{"compound": "BaV3O8 (barium vanadium oxide)", "space_group": "P-1", "method": "r²SCAN+U", "μ0M [T]": 0.073}
{"compound": "Cs2NiMnBr6 (cesium nickel manganese bromide)", "space_group": "R-3m", "method": "r²SCAN+U+rVV10", "μ0M [T]": 0.12}
{"compound": "CsRbNpBr6 (cesium rubidium neptunium bromide)", "space_group": "P-31c", "method": "r²SCAN+U", "μ0M [T]": 0.088}
{"compound": "Cs3Rb2PuF9 (cesium rubidium plutonium fluoride)", "space_group": "P-3m1", "method": "r²SCAN+U", "μ0M [T]": 0.12}
{"compound": "Mg2VO4 (magnesium vanadium oxide)", "space_group": "I41/amd", "method": "r²SCAN+U", "μ0M [T]": 0.16}
{"compound": "La12Co6In intermetallic", "space_group": "Im-3", "method": "r²SCAN", "μ0M [T]": 0.015, "electron spin polarisation at εF [%]": -6}
{"compound": "KMn(HSO4)(SO4)·2H2O", "space_group": "P1", "method": "r²SCAN+U", "μ0M [T]": 0.27}
{"compound": "La2FeAl4Ge2 (lanthanum iron aluminum germanide)", "space_group": "I4/mmm", "method": "r²SCAN", "μ0M [T]": 0.034, "electron spin polarisation at εF [%]": 3}
{"compound": "NpP2IO8", "space_group": "P-1", "method": "r²SCAN", "μ0M [T]": 0.038, "electron spin polarisation at εF [%]": -18}
{"compound": "Rh2PtIn intermetallic", "space_group": "I-4m2", "method": "r²SCAN", "μ0M [T]": 0.23, "electron spin polarisation at εF [%]": 43}
{"compound": "Ni5RhGa2 intermetallic", "space_group": "Pbam", "method": "r²SCAN", "μ0M [T]": 0.31, "electron spin polarisation at εF [%]": -51}
{"compound": "CrRu3Al2 intermetallic", "space_group": "Cmmm", "method": "r²SCAN", "μ0M [T]": 0.16, "electron spin polarisation at εF [%]": 50}